KZn4P3 [R-3m] / HSE06 / calculated least direct gap: 1.42 eV / calculated band gap with spin-orbit coupling: 1.19 eV
tetragonal rubidium ytterbium niobium oxide Rb2YbNb2O7 [I4/mmm] / HSE06 / calculated least direct gap: 0.29 eV
perovskite rubidium manganese fluoride / r2SCAN+U / calculated least direct gap: 4.53 eV
hexagonal AgLa3SiSe7 [P63] / HSE06 / calculated least direct gap: 2.54 eV / calculated band gap with spin-orbit coupling: 2.23 eV / calculated least direct gap with spin-orbit coupling: 2.46 eV
orthorhombic lithium calcium bromide Li2Ca3Br8 [Cmce] / r2SCAN+rVV10 / calculated least direct gap: 5.08 eV
orthorhombic strontium tin selenide Sr2SnSe5 [P21212] / PBE0 / calculated least direct gap: 2.59 eV
Ce2Mo3O12 [C2/c] / HSE06 / calculated least direct gap: 2.87 eV / calculated band gap with spin-orbit coupling: 2.82 eV
orthorhombic Gd2GeO5 [Pnma] / HSE06 / calculated least direct gap: 5.48 eV